{"compound": "trigonal Zr5NbN5H2", "space_group": "P3m1", "method": "r²SCAN", "unit-cell volume (13 atoms) [Å³]": 145.6}
{"compound": "trigonal RaMgPH", "space_group": "P3m1", "method": "PET-MAD-S 1.6 (machine-learned potential)", "unit cell volume [Å³]": 94.26, "number of atoms in the cell": 4}
{"compound": "Ni3Sb", "space_group": "Pmmn", "method": "r²SCAN", "unit-cell volume (8 atoms) [Å³]": 100.2}
{"compound": "orthorhombic Ti2MoN3", "space_group": "Immm", "method": "LDA", "unit cell volume [Å³]": 112.2, "number of atoms in the cell": 12}
{"compound": "zinc-blende Si0.5Ge0.5", "method": "GFN1-xTB (tight binding)", "volume of the unit cell (8 atoms) [Å³]": 185.2}
{"compound": "cubic MgHfIrGa", "space_group": "F-43m", "method": "PBEsol", "cell volume (16 atoms) [Å³]": 255.7}
{"compound": "monoclinic Li4TiVO6", "space_group": "C2/c", "method": "PBE+U", "cell volume (48 atoms) [Å³]": 431.0}
{"compound": "Rh4Ir5", "space_group": "I4/mmm", "method": "r²SCAN", "unit cell volume (18 atoms) [Å³]": 251.8, "volume per atom [Å³]": 13.99}
{"compound": "triclinic CaBeP2Te3Se3", "space_group": "P1", "method": "rev-vdW-DF2", "unit cell volume [Å³]": 281.5, "number of formula units Z": 1}
{"compound": "IrPb", "space_group": "Pm-3m", "method": "PBEsol", "volume of the conventional unit cell (Z = 1) [Å³]": 37.55}
{"compound": "tetragonal Ga2SiSe", "space_group": "I-42d", "method": "r2SCAN+rVV10", "unit cell volume (16 atoms) [Å³]": 366.2}
{"compound": "tetragonal GdRhP", "space_group": "I41md", "method": "PBEsol", "conventional cell volume [Å³]": 220.1, "number of atoms in the cell": 12, "volume per atom [Å³]": 18.34}
{"compound": "orthorhombic Li3Lu2ScPt3Sn3", "space_group": "Imm2", "method": "PBEsol", "volume of the unit cell (Z = 2) [Å³]": 417.0, "volume per atom [Å³]": 17.37}
{"compound": "orthorhombic TlMgBr3", "space_group": "Pnma", "method": "r2SCAN+rVV10", "unit cell volume (20 atoms) [Å³]": 562.4, "volume per atom [Å³]": 28.12}
{"compound": "WRh2Cu", "space_group": "Pmmm", "method": "r²SCAN", "cell volume V (4 atoms) [Å³]": 54.79}
{"compound": "α-vanadium oxysulfate", "method": "r2SCAN+U+rVV10", "unit cell volume (Z = 2) [Å³]": 149.8, "volume per atom [Å³]": 10.70}
{"compound": "Tl2CaSnCl6", "space_group": "R3", "method": "r2SCAN+rVV10", "unit cell volume (hexagonal axes) [Å³]": 904.8, "number of atoms in the cell": 30}
{"compound": "triclinic SrHf7O15", "space_group": "P-1", "method": "r²SCAN", "volume of the conventional unit cell (Z = 2) [Å³]": 552.9}
{"compound": "tetragonal RhCd2Zn3", "space_group": "P4/mmm", "method": "SOGGA", "volume of the conventional unit cell (6 atoms) [Å³]": 94.10, "volume per atom [Å³]": 15.68}
{"compound": "L21 GdCu2In", "method": "LDA+U", "cell volume V (16 atoms) [Å³]": 274.3}
{"compound": "tetragonal Ag2InGaTe4", "space_group": "I-42m", "method": "HSE06", "unit-cell volume [Å³]": 517.9, "number of formula units Z": 2}
{"compound": "Pb4Cd2Te3Se3", "space_group": "C2", "method": "PET-MAD-S 1.6 (machine-learned potential)", "unit cell volume [Å³]": 736.3, "number of formula units Z": 2, "volume per atom [Å³]": 30.68}
{"compound": "orthorhombic C2N2Se", "space_group": "Cmce", "method": "MACE-MPA-0+D3(BJ) (machine-learned potential)", "cell volume V (40 atoms) [Å³]": 878.0}
{"compound": "rhombohedral Sr2SnPbH12", "space_group": "R-3", "method": "LDA", "cell volume (hexagonal axes) [Å³]": 519.7, "number of atoms in the cell": 48, "volume per atom [Å³]": 10.83}
{"compound": "rhombohedral Au9Cd3Sn2Pb", "space_group": "R3", "method": "PBEsol", "unit cell volume (hexagonal axes) [Å³]": 942.4, "number of atoms in the cell": 45, "volume per atom [Å³]": 20.94}
{"compound": "rhombohedral MgCd2Hg2S5", "space_group": "R3m", "method": "r²SCAN", "unit cell volume (hexagonal axes, 30 atoms) [Å³]": 752.6}
{"compound": "monoclinic HfTeSe4", "space_group": "P2/m", "method": "HSE06+D3", "volume of the unit cell [Å³]": 149.9, "number of formula units Z": 1, "volume per atom [Å³]": 24.98}
{"compound": "vysotskite (PdS)", "space_group": "P42/m", "method": "BEEF-vdW", "volume of the conventional unit cell (Z = 8) [Å³]": 289.2, "volume per atom [Å³]": 18.07}
{"compound": "hexagonal Li2Th(CN2)3", "space_group": "P6322", "method": "PBEsol", "cell volume V (24 atoms) [Å³]": 305.8}
{"compound": "CrCo", "space_group": "Pmma", "method": "MACE-MPA-0 (machine-learned potential)", "unit cell volume (4 atoms) [Å³]": 43.21}
{"compound": "cubic Nb6InSn", "space_group": "Pm-3", "method": "PBEsol", "conventional cell volume (8 atoms) [Å³]": 145.6}
{"compound": "tetragonal Co2AgCu3", "space_group": "P4/mmm", "method": "PET-OMat-S (machine-learned potential)", "unit-cell volume (6 atoms) [Å³]": 75.32}